First-principles data

Y7Ge (Fm-3m) / r²SCAN / unit cell volume 958.4 Å³ / number of atoms in the cell 32 / volume per atom 29.95 Å³
monoclinic VPdAu2 (P2_1/m) / r²SCAN / unit cell volume (Z = 2) 129.1 Å³
TaSbO4 (I41/amd) / r2SCAN+rVV10 / unit cell volume 356.4 Å³ / number of formula units Z 4
tetragonal PbCdSn2Sb4 (I-4) / HSE06 / unit cell volume (16 atoms) 606.3 Å³
hexagonal Cs3V3C2O12 (P-62m) / PBE+U / unit cell volume 284.8 Å³ / number of formula units Z 1 / volume per atom 14.24 Å³
CuHgGeF6 (C2) / r²SCAN / unit cell volume (Z = 4) 693.4 Å³
ZnAl7 (P4/mmm) / r²SCAN / unit cell volume 126.3 Å³ / number of atoms in the cell 8
ZrNbC2 (R-3m) / PBE / unit cell volume (hexagonal axes, 12 atoms) 145.5 Å³
BC8 Si / HSE06 / unit cell volume 290.6 Å³ / number of atoms in the cell 16
orthorhombic MgZr2N3 (Immm) / r²SCAN / unit cell volume 139.0 Å³ / number of formula units Z 2
tetragonal Ba2CaSe2F2 (P-4m2) / HSE06 / unit cell volume 188.9 Å³ / number of atoms in the cell 7
monoclinic Cd3Zn3S4Se2 (C2/m) / HSE06 / unit cell volume (Z = 2) 473.0 Å³